First-principles data

compound & symmetry & theory & remark & result \\
\hline
As2Na2Se5 & C2/m, #12 & r2SCAN + SOC & - & SOC-induced valence-band spin splitting 0.00 meV; α (VB spin splitting) 0.00 eV Å; spin-orbit-induced spin splitting in the conduction band 0.00 meV; spin-splitting parameter α of the conduction band 0.00 eV Å \\
Al0.875Ga0.125N/GaN on GaN(0001) & - & HSE06 + SOC & this method failed a lab check: barrier for holes & valence band discontinuity ΔE_v (positive if higher in Al0.875Ga0.125N) -0.474 eV \\
B2Ba3O6 & C2/m, #12 & r²SCAN & - & m_e* (21° from c*) 0.51 mₑ; b-axis electron effective mass 0.67 mₑ; m_e* at 5° from [10−1] 0.96 mₑ \\
CuNb2S6 & C2/m, #12 & r2SCAN+rVV10 & - & worst-axis ρ_0λ 135 ×10⁻¹⁶ Ω m² \\
BeCdMg4S3Te3 & Cm, #8 & AK13 & - & threshold energy for strong absorption (10 per micrometer) 4.457 eV; reflectivity at 589 nm 13.45 %; refractive index at 589 nm 2.158; extinction coefficient κ (λ = 589 nm) 0.000; refractive index at 193 nm 2.680; extinction coefficient κ (λ = 193 nm) 1.756 \\
Ag5LaMg7 & Imm2, #44 & r²SCAN & - & electric field gradient V_zz at La 3.83 ×10²¹ V/m²; La quadrupolar asymmetry parameter η_Q 0.38; absolute value of eQV_zz/h at the lanthanum nucleus 19.1 MHz; highest NQR transition frequency for La 4.02 MHz \\
C15H16Br2Cl2O4V & P2/c, #13 & r2SCAN+rVV10 & - & absolute value of eQV_zz/h at the bromine nucleus 263 MHz; highest NQR transition frequency for Br 133 MHz; electric field gradient V_zz at Cl 36.2 ×10²¹ V/m²; Cl quadrupolar asymmetry parameter η_Q 0.08; absolute value of eQV_zz/h at the chlorine nucleus 71.5 MHz; highest NQR transition frequency for Cl 35.8 MHz \\
Br2Cl4K2Pd & I4/mmm, #139 & r2SCAN+rVV10 & - & energy above hull (E_hull) 6 meV atom⁻¹; atomization energy per atom 2.95 eV/atom; calculated density 3.40 g cm⁻³ \\